Calculated properties

| Formula | Case | Theory | Remark | Standard deviation of the (+3/+2) charge transition level above the VBM across sites [eV] |
|---|---|---|---|---|
| a-In40O60 | interstitial Cu atom | hybrid DFT (HSE06) | this method failed its lab check; a learned potential made the glass | 0.08 |